First-principles data

Ba6Y3Cu6Co3O22 in P2/m
functional: r2SCAN+U
electronic DOS at the Fermi energy: 0.093 per eV per atom

Pt7Sn3 in C2/m
functional: r²SCAN
cell volume per atom: 17 A^3/atom

RbHI2 in I4/mcm
functional: r²SCAN
calculated energy band gap: 4.2 eV

ZnSi5As2 in P-4m2, temperature: 300, mass of: Si, mass: 72.6
functional: Boltzmann equation in r2SCAN, with Si's mass set to 72.6
relative coherence contribution to the lattice thermal conductivity at 300 K (BTE, r2SCAN, one element's mass changed): 0.30 %
four-phonon scattering fraction for heat-carrying modes at 300 K from the Boltzmann transport equation with r2SCAN and an altered atomic mass for one element: 7.9 %
phonon MFP at 50% κL accumulation at 300 K from the r2SCAN BTE with the atomic mass of one element modified: 177.0 nm
lattice thermal conductivity along the a axis at 300 K from the Boltzmann transport equation in r2SCAN with the atomic mass of one element changed: 35.02 W/(m·K)
r2SCAN lattice thermal conductivity κ_lat in the b direction at 300 K from the Boltzmann transport equation with one element's mass altered: 35.02 W/(m·K)
c-axis lattice thermal conductivity at 300 K from the Boltzmann transport equation in r2SCAN with the atomic mass of one element altered: 22.59 W/(m·K)

Sc3Pd4In in R-3m
functional: r²SCAN
position of the reflectivity dip: 450 nm
dip reflectivity R_dip: 27 %

CaLaAgCu in F-43m
functional: PET-OMAD-S (machine-learned potential)
Voigt–Reuss–Hill shear modulus: 19.90 GPa
aggregate Young's modulus Y (VRH): 52.73 GPa
elastic constant C11: 72.43 GPa
elastic constant C12: 39.24 GPa
elastic constant C44: 22.46 GPa
polycrystalline Poisson's ratio ν (Hill average): 0.325

Zr2MnIr3Si4 in P-4m2
functional: r²SCAN
average Zr Bader charge: 1.75 e
average Mn Bader charge: 0.49 e
average Ir Bader charge: -2.50 e
average Si Bader charge: 0.88 e

Ba2Ag2Zn in C2/m
functional: r²SCAN
B0: 27 GPa